Computed values

Compound & Symmetry & Case & Functional & Remark & Result \\
\hline
Na3CrF6 & #163 & - & LDA & doubtful: it includes the strain energy of another functional's geometry & formation energy -2.93 eV atom⁻¹ \\
RbCdZrF7 & Cmcm & holes & r²SCAN + spin-orbit coupling & The holes are so heavy that they may hop rather than move in bands, which the calculation assumes & maximum S²σ/τ at 300 K 4.6 ×10¹⁰ W/(m K² s); maximum S²σ/τ at 600 K 2.9 ×10¹⁰ W/(m K² s); maximum S²σ/τ at 900 K 2.3 ×10¹⁰ W/(m K² s) \\
VPt12Ga3 & #123 & - & r2SCAN & - & magnitude of the V spin magnetic moment with spin-orbit coupling 1.27 μB \\
Cu3S2 & #155 & on the lattice of Pd3S2 & PBEsol & without LO-TO splitting & highest Γ-point phonon frequency 247 cm⁻¹ \\
TiMo & #59 & - & r2SCAN & - & DOS(EF) 0.94 per eV per atom \\
Nb3GeC & #63 & - & r2SCAN & - & second-order elastic constant C44 97.0 GPa; second-order elastic constant C55 133 GPa; second-order elastic constant C66 161 GPa \\
Th6Mg23 & #225 & - & r2SCAN & - & plasma frequency 2.07 eV; rms Fermi velocity ⟨v_F²⟩^(1/2) 2.27 ×10⁵ m/s; ρ0λ product 29.7 ×10⁻¹⁶ Ω m² \\
Be2Si2AsP3 & C2 & V on Be's site & r²SCAN with HSE06 band edges & further charges may be stable & number of unpaired spins in charge state +1 2; number of unpaired spins in charge state 0 3 \\
As2Se3(010) (P2_1/c)/PbSe(110) (Fm-3m) interface & - & - & r²SCAN+rVV10 with HSE06 band edges & - & valence band offset of As2Se3 with respect to PbSe -1.17 eV \\
In2Sn2Te5 & #12 & - & r²SCAN+rVV10 & - & average electron effective mass 0.28 m₀ \\
CaSc2O4 & #62 & - & r2SCAN & - & Pugh's ratio B/G 1.72; speed of longitudinal sound waves 8.46 km/s; vt 4.84 km/s; Debye velocity 5.38 km/s; θD 705 K; κ_min 2.0 W/(m·K) \\
Sc3Ag2Zn9 & #71 & - & r2SCAN & - & DOS(EF) 0.48 per eV per atom \\
WMnO4 & #65 & - & PET-OMat-S (machine-learned potential) & doubtful: it relaxed to a cell whose proportions differ from the given one's by over 8% & highest Γ-point phonon frequency of the simulation cell 780.7 cm⁻¹ \\
CdZnTe2(100) (P-4m2) [zincblende (110)]/CaSnO3(100) (Pnma) interface & - & - & r²SCAN+rVV10 with HSE06 band edges & - & valence band offset of CdZnTe2 with respect to CaSnO3 2.32 eV; conduction band offset of CdZnTe2 with respect to CaSnO3 -0.361 eV \\
NbCr2 on an AlN(10-10) substrate & - & - & r²SCAN with HSE06 band edges & this method failed its lab check & electron injection barrier 2.42 eV; hole injection barrier 3.19 eV \\
NaBN2H6 & #14 & free holes & r²SCAN + spin-orbit coupling & The holes are so heavy that they may hop rather than move in bands, which the calculation assumes & absolute Seebeck coefficient S(T = 600 K) at doping level N = 1e+18 cm⁻³ 810 μV/K; absolute Seebeck coefficient S(T = 600 K) at doping level N = 1e+19 cm⁻³ 612 μV/K; absolute Seebeck coefficient S(T = 600 K) at doping level N = 1e+20 cm⁻³ 413 μV/K; absolute Seebeck coefficient S(T = 600 K) at doping level N = 1e+21 cm⁻³ 210 μV/K \\
BaHgSe2 & #26 & - & r²SCAN+rVV10 & without LO-TO splitting & highest Γ-point phonon frequency 240 cm⁻¹ \\
AlTi3N4 & #221 & - & r2SCAN & - & average volume per atom 9.3 Å³/atom \\
ordered BaSe0.25S0.75 & #10 & - & r²SCAN+rVV10 & - & electric field gradient Vzz at Se -1.64 ×10²¹ V/m²; electric field gradient asymmetry η at the selenium nucleus 0.32 \\
InW3O9 & P6mm & - & r²SCAN+U & - & saturation magnetization 0.023 T; Fermi-level spin polarization 8 % \\
Ag2ZnAl & #123 & - & r2SCAN & - & average volume per atom 15.7 Å³/atom \\
HfO2 & Pca21 & W migration by the interstitial mechanism, polar orthorhombic, charge +2 & HSE06 & - & migration barrier Em in the [1 0 0] direction 3.00 eV \\
Ca(HSeO3)2·H2O & #2 & - & r2SCAN & - & effective electron mass at 22° to the [11−1] direction 1.2 m₀; effective electron mass at 14° to the [011] direction 1.4 m₀; effective electron mass at 13° to the [1−11] direction 5.4 m₀ \\
CaBi2F8 & I4/mmm & - & r2SCAN & - & second-order elastic constant C11 102 GPa; second-order elastic constant C12 76.7 GPa; second-order elastic constant C13 36.2 GPa; second-order elastic constant C33 105 GPa; second-order elastic constant C44 20.0 GPa; second-order elastic constant C66 39.6 GPa \\